{"compound": "Mg₃Pt₂Sn₂", "space_group": "No. 194", "method": "DFT (r2SCAN)", "convex hull distance ΔE_hull [meV atom⁻¹]": 68, "atomisation energy per atom [eV per atom]": 3.89, "D(EF) [per eV per atom]": 0.29, "unrenormalised electronic heat capacity coefficient [mJ/(mol K²)]": 4.83, "ρ [g/cm³]": 8.28, "heat of formation with spin-orbit effects included [eV per atom]": -0.584}
{"compound": "Ba₆Y₂W₃O₁₈", "space_group": "No. 166", "method": "DFT (r2SCAN)", "constant-volume heat capacity at 50 K [J/(mol K)]": 154, "constant-volume heat capacity at 100 K [J/(mol K)]": 319, "constant-volume heat capacity at 200 K [J/(mol K)]": 499, "constant-volume heat capacity at 298 K [J/(mol K)]": 589, "constant-volume heat capacity at 600 K [J/(mol K)]": 682, "constant-volume heat capacity at 1000 K [J/(mol K)]": 708}
{"compound": "Sr₂AuSn", "space_group": "No. 123", "method": "DFT (r2SCAN)", "convex hull distance ΔE_hull [meV atom⁻¹]": 72, "atomisation energy per atom [eV per atom]": 3.30, "D(EF) [per eV per atom]": 0.42, "unrenormalised electronic heat capacity coefficient [mJ/(mol K²)]": 4.00, "ρ [g/cm³]": 6.76, "heat of formation with spin-orbit effects included [eV per atom]": -0.731}
{"compound": "SrCuSe₂", "space_group": "No. 63", "system": "ε_biax = +2.4% in the (001) plane", "method": "PBEsol+DMFT", "Sommerfeld parameter γ [mJ/(mol K²)]": 1.320}
{"compound": "a-Ge–Se–S (48 at.% Ge, 5 at.% Se and 47 at.% S)", "method": "r2SCAN+rVV10", "remark": "a learned potential made the glass", "vibrational entropy S_vib at 300 K [k_B per atom]": 4.03, "zero point energy EZP [meV atom⁻¹]": 35.7}
{"compound": "Fe7Cr6", "space_group": "R-3m", "method": "PBEsol+DMFT", "Sommerfeld parameter γ [mJ/(mol K²)]": 76.78}
{"compound": "La3FeGa3Ge2", "space_group": "P-62m", "method": "DFT (r2SCAN)", "convex hull distance ΔE_hull [meV atom⁻¹]": 141, "atomisation energy per atom [eV per atom]": 4.27, "D(EF) [per eV per atom]": 0.24, "unrenormalised electronic heat capacity coefficient [mJ/(mol K²)]": 5.04, "ρ [g/cm³]": 6.80}
{"compound": "AgGaAl₄", "space_group": "No. 11", "method": "DFT (r2SCAN)", "convex hull distance ΔE_hull [meV atom⁻¹]": 64, "atomisation energy per atom [eV per atom]": 3.30, "D(EF) [per eV per atom]": 0.36, "unrenormalised electronic heat capacity coefficient [mJ/(mol K²)]": 5.04, "ρ [g/cm³]": 4.83}
{"compound": "dimanganese nitride (Mn₂N)", "space_group": "No. 12", "method": "DFT (r2SCAN)", "convex hull distance ΔE_hull [meV atom⁻¹]": 4, "atomisation energy per atom [eV per atom]": 4.24, "D(EF) [per eV per atom]": 0.30, "unrenormalised electronic heat capacity coefficient [mJ/(mol K²)]": 2.13, "ρ [g/cm³]": 6.21, "experiment": "Mn2N (phase not stated): density = 6.51 g/cm³ (X-ray)"}
{"compound": "TmAgTe₂", "space_group": "No. 164", "method": "r2SCAN+rVV10, harmonic", "ratio of upper to lower edge energy of the lowest-energy phonon gap with the r2SCAN meta-GGA (taken as 1 if gapless)": 1, "r2SCAN zero-point vibrational energy [meV atom⁻¹]": 16.7, "DFT (r2SCAN) vibrational entropy at T = 298 K [J/(mol K)]": 193.6}
{"compound": "Au₅Zn₆Ga", "space_group": "No. 65", "method": "DFT (r2SCAN)", "convex hull distance ΔE_hull [meV atom⁻¹]": 63, "atomisation energy per atom [eV per atom]": 2.55, "D(EF) [per eV per atom]": 0.22, "unrenormalised electronic heat capacity coefficient [mJ/(mol K²)]": 6.1, "ρ [g/cm³]": 12.77, "heat of formation with spin-orbit effects included [eV per atom]": -0.162}
{"compound": "ScTiAl₂", "space_group": "No. 123", "method": "DFT (r2SCAN)", "convex hull distance ΔE_hull [meV atom⁻¹]": 25, "atomisation energy per atom [eV per atom]": 4.41, "D(EF) [per eV per atom]": 0.78, "unrenormalised electronic heat capacity coefficient [mJ/(mol K²)]": 7.32, "ρ [g/cm³]": 3.46}
{"compound": "CaMgGe₂O₆", "space_group": "No. 15", "method": "DFT (r2SCAN)", "entropy of lattice vibrations at 50 K [J/(mol K)]": 7, "entropy of lattice vibrations at 100 K [J/(mol K)]": 36, "entropy of lattice vibrations at 200 K [J/(mol K)]": 110, "entropy of lattice vibrations at 298 K [J/(mol K)]": 175, "entropy of lattice vibrations at 600 K [J/(mol K)]": 320, "entropy of lattice vibrations at 1000 K [J/(mol K)]": 440}
{"compound": "Ir₂In₂Ga", "space_group": "No. 72", "method": "DFT (r2SCAN)", "convex hull distance ΔE_hull [meV atom⁻¹]": 89, "atomisation energy per atom [eV per atom]": 4.66, "D(EF) [per eV per atom]": 0.37, "unrenormalised electronic heat capacity coefficient [mJ/(mol K²)]": 4.30, "ρ [g/cm³]": 12.56, "heat of formation with spin-orbit effects included [eV per atom]": -0.264}
{"compound": "TaCoNi2", "space_group": "Pmmn", "system": "double counting: fixed, bands: r2scan, kelvin: 600", "method": "r2SCAN+DMFT at 600 K with a fixed double counting", "percentage of magnetic-ion-derived states at the poorer edge of the DMFT gap Eg, reported as 0 if Eg is zero or set by a wide band [%]": 0.00, "electronic heat capacity coefficient by DMFT [mJ/(mol K²)]": 5.44}
{"compound": "Pt₂AuGa₄", "space_group": "No. 12", "method": "DFT (r2SCAN)", "convex hull distance ΔE_hull [meV atom⁻¹]": 17, "atomisation energy per atom [eV per atom]": 4.26, "D(EF) [per eV per atom]": 0.34, "unrenormalised electronic heat capacity coefficient [mJ/(mol K²)]": 5.67, "ρ [g/cm³]": 11.65, "heat of formation with spin-orbit effects included [eV per atom]": -0.520}